(1 0 $\bar{2}$)-oriented I$_{6}$In$_{3}$La surface in P2$_{1}$/c, monoclinic by r2SCAN+rVV10 => surface energy γ 0.19 J m⁻²
B20 MnSi in P213, (201) surface by DFT (r2SCAN) => surface energy γ 1.88 J m⁻²
(11$\bar{2}$3)-oriented Ba$_{3}$O$_{8}$Sb$_{2}$ surface in R$\bar{3}$m, rhombohedral by DFT (r2SCAN) => surface energy γ 0.61 J m⁻²
(1 0 $\bar{1}$)-oriented Cr$_{3}$Ir$_{4}$MoO$_{20}$ surface in P1, triclinic by DFT (r2SCAN) => surface energy γ 1.08 J m⁻²